r²SCAN run on CoMg in Fd-3m, no. 227, Mg 2p core level, reference: magnesium, in space group 194 finished: binding energy below the Fermi energy = 48.86 eV, XPS binding energy shift = -0.64 eV, initial-state BE shift = -0.89 eV, screening contribution to ΔEB = 0.25 eV
r²SCAN run on laitakarite (Bi4Se3) in R-3m, no. 166, Bi 4f core level, reference: bismuth, in space group 166 finished: binding energy below the Fermi energy = 157.36 eV, XPS binding energy shift = 0.36 eV, initial-state BE shift = 0.38 eV, screening contribution to ΔEB = -0.02 eV
r²SCAN run on D019 Rh3Mo, Mo 3d core level, reference: molybdenum, in space group 229 finished: binding energy below the Fermi energy = 228.36 eV, XPS binding energy shift = 0.46 eV, initial-state BE shift = 0.71 eV, screening contribution to ΔEB = -0.26 eV